Calculated properties

crystal & space group & method & net magnetisation per formula unit [μ_B] \\
\hline
monoclinic B$_4$Cr$_3$V & No. 8 & r2SCAN & 0.00 \\